First-principles data

r2SCAN predicts that nickel containing dissolved rhenium at 450 kelvin has a grain boundary segregation free energy of -0.077 eV, a segregation energy at the most favourable site of -0.128 eV and a solute misfit volume of 4.384 Å3.